Calculated properties

Task: estimate the r²SCAN+rVV10 result for SSe2Sn2 (space group Immm).
Answer: bare plasma frequency ωpl 3.56 eV, root mean square (RMS) electron velocity on the Fermi surface 6.05 ×10⁵ m/s, figure of merit ρ0λ 25.1 ×10⁻¹⁶ Ω m², min. plasma freq. 2.67 eV, maximum Drude plasma frequency 4.67 eV and ρλ along the most favorable axis 16.2 ×10⁻¹⁶ Ω m²

Task: estimate the r2SCAN result for Cu2Sr3Zn9 (space group Immm).
Answer: bare plasma frequency ωpl 4.79 eV, root mean square (RMS) electron velocity on the Fermi surface 6.27 ×10⁵ m/s, figure of merit ρ0λ 14.7 ×10⁻¹⁶ Ω m², min. plasma freq. 3.89 eV, maximum Drude plasma frequency 5.53 eV and ρλ along the most favorable axis 11.6 ×10⁻¹⁶ Ω m²